cubic In4Sb3P (space group P-43m, No. 215); DFT (PBEsol); conventional cell volume (8 atoms) 259.8 Å³; volume per atom 32.48 Å³
rhombohedral Rb3K2CuSb2 (space group R-3m, No. 166); r2SCAN+rVV10; cell volume (hexagonal axes, Z = 3) 880.1 Å³
rhombohedral MgHgSe2 (space group R-3m, No. 166); PET-MAD-S 1.6 (machine-learned potential); unit cell volume (hexagonal axes) 270.5 Å³; number of formula units Z 3; volume per atom 22.54 Å³
Ba2SSe (space group R-3m); PET-OMAD-S+D3(BJ) (machine-learned potential); volume of the conventional unit cell (hexagonal axes) 387.5 Å³; number of formula units Z 3; volume per atom 32.29 Å³
tetragonal CdZr2Al (space group P4/mmm, No. 123); DFT (PBEsol); cell volume (4 atoms) 78.56 Å³
trigonal Ba2TiMnSe6 (space group P-3m1, No. 164); DFT (PBEsol); cell volume V (Z = 1) 241.9 Å³; volume per atom 24.19 Å³
monoclinic Bi4Al3I13 (space group Cm, No. 8); r2SCAN+D4; unit cell volume (Z = 2) 1748 Å³
cubic NbAgCo4 (space group F-43m, No. 216); TM (remark: doubtful); unit cell volume (24 atoms) 298.4 Å³
rhombohedral LaTiO3 (space group R-3c, No. 167); r2SCAN+U; volume of the conventional unit cell (hexagonal axes) 375.3 Å³; number of atoms in the cell 30; volume per atom 12.51 Å³
Co2VO5 (space group C2/c); r2SCAN+U; volume of the unit cell (32 atoms) 370.9 Å³
trigonal PtNi3Cu2 (space group P-3m1, No. 164); r2SCAN+rVV10; unit cell volume 139.0 Å³; number of atoms in the cell 12
SnHfS2Se2 (space group P3m1); PBE+D3(BJ); cell volume V 142.4 Å³; number of formula units Z 1; volume per atom 23.74 Å³